DFT results

VW3Ge4Si4 (space group Imm2, no. 44), at 2.5 GPa | DFT-PBE | longest distance from W to its first shell of neighbours: 2.756 Å | change in volume: -1.310 %
rhombohedral La2NiMnO6 (space group R-3, no. 148), start: r²SCAN | spin-polarised G0W0 from r²SCAN (with PBE+U's spin-orbit coupling added) | band gap by G0W0 from r2SCAN with spin-orbit coupling: 2.72 eV | splitting of the conduction edge between the spins by G0W0 from r2SCAN with spin-orbit coupling: 0.46 eV | margin from the conduction edge up to the lowest empty d level by G0W0 from r2SCAN with spin-orbit coupling: 0.00 eV
NaPbF3 (space group Cmcm) | DFT-HSE06 | calculated least direct gap: 5.17 eV
MgCdCl2Br2 (space group Cm, no. 8), 2D sheet, 3 layers | PET-OMAD-S+D3(BJ) (machine-learned potential) | cleavage energy: 0.31 J/m2
Ca2Ni3Al (space group R-3m, no. 166) | DFT-r2SCAN | density: 4.81 g/cm³ | cohesive energy: 3.86 eV/atom | states at Fermi level: 0.48 per eV per atom
β-K2SO4-type Cs2SeO4 | DFT-r2SCAN | net magnetic moment: 0.00 μB/atom
Rb5Ag3Cr4O16 (space group P-3m1, no. 164) | r²SCAN+rVV10 | density: 4.56 g/cm³ | energy above competing phases: 41 meV/atom | cohesive energy: 4.43 eV/atom
CsCl-type LaIn | DFT-r2SCAN | net magnetic moment: 0.00 μB/atom